Mn2O3 (space group C2/c)
functional: r2SCAN+U
volume of the unit cell (Z = 4): 206.2 Å³

BaAg2As4 (space group I4/mmm)
functional: r2SCAN+rVV10
unit-cell volume (14 atoms): 361.9 Å³